{"formula": "a-O₆₆.₆₇Si₁₆.₆₇Zr₁₆.₆₇", "case": "Ge substitutional on Si, site average", "xc": "DFT-HSE06", "remark": "this method failed its lab check; a learned potential made the glass", "effective Hubbard U in charge state -1 [eV]": -1.70}
{"formula": "a-Al₂₈.₅₇Mg₁₄.₂₉O₅₇.₁₄", "case": "electrons trapped by the film itself, site average", "xc": "DFT-HSE06", "remark": "this method failed its lab check; a learned potential made the glass", "effective Hubbard U in charge state -1 [eV]": -0.34}